When a film of SiO2 (100) (P4_12_12) on cubic C (110), lattice match 3 is calculated with r2SCAN+rVV10, the closest atomic contact across the interface is 1.42 Å.

We ran r2SCAN+rVV10 on I4/mmm In(101) on Pmmm KAuO2(011) and found that its closest atomic contact across the interface is 2.29 Å and its interfacial dipole is 0.28 eV.